Computed values

monoclinic ZrO2 (P21/c), C on O's site next to La on Zr's site by PBE0 -> binding energy of the complex (C$_{\mathrm{O}}^{+1}$ + La$_{\mathrm{Zr}}^{-1}$ ⇌ (C$_{\mathrm{O}}$-La$_{\mathrm{Zr}}$)$^{0}$, energy released on pairing) 0.89 eV, binding energy of the complex (C$_{\mathrm{O}}^{0}$ + La$_{\mathrm{Zr}}^{-1}$ ⇌ (C$_{\mathrm{O}}$-La$_{\mathrm{Zr}}$)$^{-1}$, energy released on pairing) 0.65 eV, binding energy of the complex (C$_{\mathrm{O}}^{-2}$ + La$_{\mathrm{Zr}}^{-1}$ ⇌ (C$_{\mathrm{O}}$-La$_{\mathrm{Zr}}$)$^{-3}$, energy released on pairing) -0.81 eV
A-site-ordered perovskite NdCu3Fe4O12 by Boltzmann equation in r2SCAN+U -> mean relative phonon linewidth at 300 K (r2SCAN+U) 1.5 %